Calculated properties

Task: estimate the r2SCAN result for KSrBO₃ [P6₃/mmc, hexagonal].
Answer: field gradient Vzz (K) 5.61 ×10²¹ V/m², field gradient's asymmetry (K) 0.00, quadrupole coupling size (K) 8.18 MHz, highest NQR line (K) 4.09 MHz, field gradient Vzz (Sr) -4.81 ×10²¹ V/m² and field gradient's asymmetry (Sr) 0.00

Task: estimate the r2SCAN result for the (110) surface of L10 PdAg [P4/mmm].
Answer: work function 4.8 eV